CdCu2O3 (space group P2/m, No. 10) by PBEsol (remark: doubtful: it relaxed to a cell whose proportions differ from the given one's by over 8%) => cell volume 69.37 Å³, number of formula units Z 1
Ge2SiS6 (space group Ibam, No. 72) by r2SCAN => cell volume (Z = 4) 866.9 Å³, volume per atom 24.08 Å³